Simulation summary

DFT (r2SCAN) predicts that Si as a dilute alloying solute in LaRh2Ge2 (I4/mmm, no. 139) (remark: it replaces Ge; with a chemical potential of -1.11 eV for the replaced atom) has an enthalpy of dissolution of the solute from its elemental form of -1.55 eV.

r²SCAN+rVV10 shifted to the HSE06 gap predicts that Y2Ag2USe6 (P-1) has a calculated onset–gap separation (E_onset − E_gap) of 0.21 eV, a direct absorption edge (α = 10 μm⁻¹) of 3.45 eV, a direct-transition absorption coefficient α(589 nm) of 0.00 per μm and an ideal solar cell efficiency η (thickness L = 0.5 μm, direct absorption) of 13.2 %.

r²SCAN with HSE06 band edges gives V(Te) in IrSbTe (P213, no. 198) (under the most favorable growth conditions for the defect) (remark: further charges may be stable) a defect formation energy E^f for a mid-gap Fermi level of 3.20 eV.

DFT (r2SCAN) predicts that ThCr2Si2-type KNi2Se2 (I4/mmm, no. 139) has a logarithmic volume derivative of the magnetic moment of 0.95 and an inverse volume compressibility of 42.4 GPa.

r²SCAN+rVV10 with HSE06 band edges gives rhombohedral BaTiF6(11-20) contacted by fcc Pd(111) (remark: this method failed a lab check: a barrier's change between two metals on one substrate) an electron injection barrier of 0.87 eV and a hole injection barrier of 5.77 eV.

DFT (r2SCAN) predicts that La2MnIr4Si3 (P-4m2) has an atomic volume of 17.8 A^3/atom.

r²SCAN+rVV10 gives the Li3Pd4Sc3Te14 (0001) surface (P3m1, no. 156) a surface energy γ of 0.18 J m⁻².

DFT (r2SCAN) gives melanothallite (Cu2OCl2) a m_h* (∥ c) of 3.7 m_e, a hole mass along the b-axis of 4.8 m_e and an a-axis hole mass m_h,a of 11 m_e.